Simulation summary

Formula & Space group & Method & Result \\
\hline
Sc$_{4}$NiPt$_{3}$ & Im$\bar{3}$m, #229 & r2SCAN meta-GGA & width of the photon-energy range with indefinite permittivity 0.00 eV; chroma C* 31; lightness L* 74; a* value -2; b* value 31; smallest principal value of ħω_p 6.67 eV \\
Sc$_{3}$SnB & Pm$\bar{3}$m, #221 & r2SCAN+rVV10 & width of the photon-energy range with indefinite permittivity 0.00 eV; chroma C* 5; lightness L* 73; a* value 1; b* value -4; smallest principal value of ħω_p 1.61 eV \\
Hf2NbTe2 & I4/mmm & r2SCAN meta-GGA & width of the photon-energy range with indefinite permittivity 0.00 eV; chroma C* 2; lightness L* 69; a* value 0.00; b* value -2; smallest principal value of ħω_p 2.17 eV \\
Mg2HgGa & Fm-3m & r2SCAN meta-GGA & width of the photon-energy range with indefinite permittivity 0.00 eV; chroma C* 31; lightness L* 96; a* value -8; b* value 29; smallest principal value of ħω_p 9.84 eV \\
CaPdAl & Pbcm, #57 & r2SCAN meta-GGA & width of the photon-energy range with indefinite permittivity 0.00 eV; chroma C* 3; lightness L* 81; a* value -1; b* value 2; smallest principal value of ħω_p 2.41 eV \\
NaTh$_{2}$Se$_{4}$S$_{2}$ & Immm, #71 & r2SCAN+rVV10 & width of the photon-energy range with indefinite permittivity 1.86 eV; chroma C* 11; lightness L* 63; a* value 4; b* value 10; smallest principal value of ħω_p 0.10 eV \\
YPt2In & Fm-3m & r2SCAN meta-GGA & width of the photon-energy range with indefinite permittivity 0.00 eV; chroma C* 40; lightness L* 84; a* value 2; b* value 40; smallest principal value of ħω_p 6.67 eV \\
CaGe4Sb3Te2 & R-3m & r2SCAN meta-GGA & width of the photon-energy range with indefinite permittivity 0.00 eV; chroma C* 1; lightness L* 89; a* value 0.00; b* value -1; smallest principal value of ħω_p 1.38 eV \\
SrMg2Pt & Cmcm & r2SCAN meta-GGA & width of the photon-energy range with indefinite permittivity 0.00 eV; chroma C* 6; lightness L* 81; a* value 2; b* value 6; smallest principal value of ħω_p 3.48 eV \\
CaCu4Zn2 & I4/mmm & r2SCAN meta-GGA & width of the photon-energy range with indefinite permittivity 0.00 eV; chroma C* 11; lightness L* 87; a* value 4; b* value 10; smallest principal value of ħω_p 5.77 eV \\
ThAsPo2 & Cmcm & r2SCAN+rVV10 & width of the photon-energy range with indefinite permittivity 1.45 eV; chroma C* 2; lightness L* 74; a* value 1; b* value -2; smallest principal value of ħω_p 0.73 eV \\
Mg$_{3}$In & I4/mmm, #139 & r2SCAN meta-GGA & width of the photon-energy range with indefinite permittivity 0.00 eV; chroma C* 1; lightness L* 94; a* value 1; b* value 0.00; smallest principal value of ħω_p 7.95 eV \\
Ba$_{2}$Ni$_{2}$S & P6$_{3}$/mmc, #194 & r2SCAN meta-GGA & width of the photon-energy range with indefinite permittivity 0.00 eV; chroma C* 4; lightness L* 65; a* value 1; b* value -4; planar-surface α$_{s}$ 60 % \\
CaY$_{2}$Te$_{3}$ & P6$_{3}$/mmc, #194 & r2SCAN+rVV10 & width of the photon-energy range with indefinite permittivity 0.00 eV; chroma C* 15; lightness L* 45; a* value 13; b* value -8; smallest principal value of ħω_p 2.93 eV \\
SrZnIn & P6$_{3}$/mmc, #194 & r2SCAN meta-GGA & width of the photon-energy range with indefinite permittivity 0.00 eV; chroma C* 24; lightness L* 80; a* value 2; b* value 24; smallest principal value of ħω_p 3.97 eV \\
Y$_{2}$MgZn$_{2}$ & I4/mmm, #139 & r2SCAN meta-GGA & width of the photon-energy range with indefinite permittivity 0.00 eV; lightness L* 84; smallest principal value of ħω_p 3.11 eV \\
MgAgGa & Pnma, #62 & r2SCAN meta-GGA & width of the photon-energy range with indefinite permittivity 0.00 eV; chroma C* 5; lightness L* 85; a* value 1; b* value -5; smallest principal value of ħω_p 4.85 eV \\
NaBaPo3 & Cmcm & r2SCAN+rVV10 & width of the photon-energy range with indefinite permittivity 2.88 eV; chroma C* 4; lightness L* 70; a* value -3; b* value 3; smallest principal value of ħω_p 0.76 eV \\
Y$_{2}$PdGe$_{3}$ & P6/mmm, #191 & r2SCAN meta-GGA & width of the photon-energy range with indefinite permittivity 0.00 eV; chroma C* 3; lightness L* 77; a* value 0.00; b* value 3; smallest principal value of ħω_p 3.27 eV \\
Lu$_{3}$Pd$_{2}$PtPb$_{3}$ & P$\bar{6}$2m, #189 & r2SCAN meta-GGA & width of the photon-energy range with indefinite permittivity 0.01 eV; chroma C* 9; lightness L* 78; a* value 7; b* value 6; smallest principal value of ħω_p 1.98 eV \\
V3GeC & Cmcm & r2SCAN meta-GGA & width of the photon-energy range with indefinite permittivity 0.00 eV; chroma C* 5; lightness L* 77; a* value 1; b* value 5; smallest principal value of ħω_p 2.41 eV \\
Ba$_{6}$PdPt & P312, #149 & r2SCAN meta-GGA & width of the photon-energy range with indefinite permittivity 0.00 eV; chroma C* 18; lightness L* 79; a* value -3; b* value 18; smallest principal value of ħω_p 1.86 eV \\
4Hb-TaS2 & P63/mmc & r2SCAN meta-GGA & width of the photon-energy range with indefinite permittivity 0.34 eV; chroma C* 7; lightness L* 56; a* value 2; b* value 7; smallest principal value of ħω_p 1.11 eV \\
Zr2InC MAX phase & P63/mmc & r2SCAN meta-GGA & width of the photon-energy range with indefinite permittivity 0.00 eV; chroma C* 5; lightness L* 76; a* value -3; b* value 4; smallest principal value of ħω_p 1.79 eV \\
LiMgCdIn & Pmn2$_{1}$, #31 & r2SCAN meta-GGA & width of the photon-energy range with indefinite permittivity 0.00 eV; chroma C* 5; lightness L* 91; a* value -1; b* value 4; smallest principal value of ħω_p 5.22 eV \\
YTe$_{7}$ & Pm$\bar{3}$m, #221 & r2SCAN meta-GGA & width of the photon-energy range with indefinite permittivity 0.00 eV; smallest principal value of ħω_p 8.63 eV \\
SrPdIn$_{2}$ & Cmcm, #63 & r2SCAN meta-GGA & width of the photon-energy range with indefinite permittivity 0.00 eV; chroma C* 2; lightness L* 77; a* value -2; b* value -1; smallest principal value of ħω_p 3.86 eV \\
Ca$_{2}$Pt$_{2}$Ga & C2/c, #15 & r2SCAN meta-GGA & width of the photon-energy range with indefinite permittivity 0.00 eV; chroma C* 3; lightness L* 77; a* value -1; b* value 3; smallest principal value of ħω_p 1.93 eV \\
NbFeSi & Pnma, #62 & r2SCAN meta-GGA & width of the photon-energy range with indefinite permittivity 0.00 eV; chroma C* 3; lightness L* 77; a* value 0.00; b* value 3; smallest principal value of ħω_p 2.39 eV \\
AuSb$_{8}$ & P$\bar{3}$m1, #164 & r2SCAN meta-GGA & width of the photon-energy range with indefinite permittivity 0.00 eV; chroma C* 1; lightness L* 93; a* value -1; b* value 0.00; smallest principal value of ħω_p 3.43 eV \\
SrMg$_{3}$Pd & P4/mbm, #127 & r2SCAN meta-GGA & width of the photon-energy range with indefinite permittivity 0.00 eV; chroma C* 12; lightness L* 91; a* value -1; b* value 12; smallest principal value of ħω_p 3.64 eV \\
Pd$_{4}$Se & P$\bar{4}$2$_{1}$c, #114 & r2SCAN meta-GGA & width of the photon-energy range with indefinite permittivity 0.00 eV; chroma C* 4; lightness L* 75; a* value 4; b* value 3; smallest principal value of ħω_p 2.31 eV \\